compound; space group; method; cell volume V (Z = 2) [Å³]
Ga₂P₃ScZr₆; C2/m; r²SCAN+D3(BJ)-ATM; 482.6